Calculated properties

full-Heusler Fe2TiGe (Fm-3m), at 600 K
functional: r2SCAN meta-GGA
cubic anharmonicity of the forces at classical thermal amplitudes as a percentage of the harmonic term: 14
four-phonon scattering as a percentage of all scattering of heat-carrying phonons: 18
off-diagonal contribution to lattice thermal conductivity in percent: 1